Formula; Space group; Functional; Remark; Result
CoTiW2S6; P6_3; r2SCAN+rVV10; -; "largest atom-resolved magnetic moment 2.13 μB; magnetic polarization J 0.00 T; abs((N_↑ − N_↓)/(N_↑ + N_↓)) at EF 0.00 %; energy gain of the FM state over the most stable alternative spin configuration -25 meV per magnetic atom"
LaMnSbO6; P312; DFT-r2SCAN; the magnetic order is undecided; "largest atom-resolved magnetic moment 2.52 μB; magnetic polarization J 0.29 T; energy gain of the FM state over the most stable alternative spin configuration -4 meV per magnetic atom"
Fe4CoBe20Al5; I-4; DFT-r2SCAN; -; "largest atom-resolved magnetic moment 1.76 μB; magnetic polarization J 0.00 T; abs((N_↑ − N_↓)/(N_↑ + N_↓)) at EF 0.00 %"
CsTi2ZnBi5; Cmmm; r2SCAN+rVV10; the magnetic order is undecided; "largest atom-resolved magnetic moment 0.30 μB; magnetic polarization J 0.00 T; abs((N_↑ − N_↓)/(N_↑ + N_↓)) at EF 0.00 %; energy gain of the FM state over the most stable alternative spin configuration -1 meV per magnetic atom"
SrTiV3O10; P-1; r2SCAN+U; the magnetic order is undecided; "largest atom-resolved magnetic moment 0.65 μB; magnetic polarization J 0.06 T; energy gain of the FM state over the most stable alternative spin configuration 0.0 meV per magnetic atom"
LiNi5; C2/m; DFT-r2SCAN; -; "largest atom-resolved magnetic moment 0.77 μB; magnetic polarization J 0.59 T; abs((N_↑ − N_↓)/(N_↑ + N_↓)) at EF 67 %; energy gain of the FM state over the most stable alternative spin configuration 49 meV per magnetic atom"
CuMnGaS3; Cm; r2SCAN+rVV10; -; "largest atom-resolved magnetic moment 4.09 μB; magnetic polarization J 0.00 T; energy gain of the FM state over the most stable alternative spin configuration -70 meV per magnetic atom"
La6VN; I4mm; DFT-r2SCAN; -; "largest atom-resolved magnetic moment 1.35 μB; magnetic polarization J 0.00 T; abs((N_↑ − N_↓)/(N_↑ + N_↓)) at EF 0.00 %; energy gain of the FM state over the most stable alternative spin configuration -115 meV per magnetic atom"
YNiNbO5; P-1; r2SCAN+U; -; "largest atom-resolved magnetic moment 1.66 μB; magnetic polarization J 0.00 T; energy gain of the FM state over the most stable alternative spin configuration -47 meV per magnetic atom"
SrCu2(BO3)2; I-42m; r2SCAN+U; -; "largest atom-resolved magnetic moment 0.68 μB; magnetic polarization J 0.00 T; energy gain of the FM state over the most stable alternative spin configuration -10 meV per magnetic atom"
ScZrP; Pnma; DFT-r2SCAN; the magnetic order is undecided; "largest atom-resolved magnetic moment 0.07 μB; magnetic polarization J 0.03 T; abs((N_↑ − N_↓)/(N_↑ + N_↓)) at EF 30 %; energy gain of the FM state over the most stable alternative spin configuration 0.0 meV per magnetic atom"
Fe2Re4O16(O2)·12H2O; P-1; r2SCAN+rVV10; -; "largest atom-resolved magnetic moment 3.78 μB; magnetic polarization J 0.00 T; energy gain of the FM state over the most stable alternative spin configuration -45 meV per magnetic atom"
Sr4H7; P-43m; DFT-r2SCAN; the magnetic order is undecided; "largest atom-resolved magnetic moment 0.03 μB; magnetic polarization J 0.06 T; abs((N_↑ − N_↓)/(N_↑ + N_↓)) at EF 69 %"
Li2V3O5; P4_2/m; DFT-HSE06; -; "largest atom-resolved magnetic moment 1.70 μB; magnetic polarization J 0.00 T"
Y4CoSn8; Pmm2; DFT-r2SCAN; -; "largest atom-resolved magnetic moment 0.71 μB; magnetic polarization J 0.00 T; abs((N_↑ − N_↓)/(N_↑ + N_↓)) at EF 0.00 %; energy gain of the FM state over the most stable alternative spin configuration -11 meV per magnetic atom"
BaNi2TiO6; P1; r2SCAN+U; -; "largest atom-resolved magnetic moment 1.68 μB; magnetic polarization J 0.14 T; energy gain of the FM state over the most stable alternative spin configuration -9 meV per magnetic atom"